First-principles data

When Mo2SiGe3 (Pm) is calculated with CHGNet 0.3.0 (machine-learned potential), the unit cell volume is 187.5 Å³ and the number of formula units Z is 2.
We ran optB86b-vdW on ZnSc2GeN4 (Pm) and found that its unit cell volume is 105.2 Å³ and its number of formula units Z is 1.
When TiTaAl2 (P4/mmm) is calculated with r2SCAN, the unit cell volume (4 atoms) is 65.17 Å³.
We ran PBE on antifluorite Ir2P and found that its unit cell volume (12 atoms) is 174.7 Å³.
When In2Sn2S5 (C2/m) is calculated with r²SCAN+rVV10, the unit cell volume is 430.4 Å³ and the number of atoms in the cell is 18.
When CsScP2Se6 (Cm) is calculated with r²SCAN+rVV10, the unit cell volume is 661.6 Å³ and the number of atoms in the cell is 20.
When TcH3C2O2Cl2 (P-1) is calculated with r²SCAN+rVV10, the unit cell volume (20 atoms) is 267.4 Å³.
We ran HSE06 on YCu2 (Imma) and found that its unit cell volume is 218.3 Å³ and its number of formula units Z is 4.
We ran LDA on NaCl-type CsF and found that its unit cell volume is 195.1 Å³, its number of atoms in the cell is 8 and its volume per atom is 24.38 Å³.
When CsBaNb2S6 (P-3m1) is calculated with PBEsol, the unit cell volume is 479.4 Å³ and the number of atoms in the cell is 20.
When D024 ZrPd3 (P63/mmc) is calculated with SCAN, the unit cell volume (16 atoms) is 253.4 Å³.
We ran LDA on 1T-TiS2 (P-3m1) and found that its unit cell volume is 52.05 Å³ and its number of formula units Z is 1.